We ran DFT (r2SCAN) on SrCaCoN2 (#12) and found that its volume of the unit cell is 342.0 Å³, its number of formula units Z is 4 and its volume per atom is 17.10 Å³.

We ran DFT (r2SCAN) on HfSi3Se8 (#12) and found that its cell volume V (Z = 2) is 525.8 Å³ and its volume per atom is 21.91 Å³.

When Tl2U2SnSe6 (#12) is calculated with r2SCAN+rVV10, the volume of the unit cell is 693.9 Å³ and the number of formula units Z is 2.

We ran WC on PdNi2 (#164) and found that its conventional cell volume (Z = 1) is 36.30 Å³.

We ran vdW-DF2 on TiHf3O8 (#12) and found that its cell volume is 305.3 Å³ and its number of formula units Z is 2.

When InTaO4 (#14) is calculated with DFT (PBEsol), the volume of the unit cell is 290.6 Å³ and the number of formula units Z is 4.

We ran optB88-vdW on beta-CuCl and found that its volume of the conventional unit cell (4 atoms) is 79.88 Å³.

When Ti2ClF5 (#8) is calculated with r2SCAN+U, the volume of the conventional unit cell (Z = 2) is 273.9 Å³.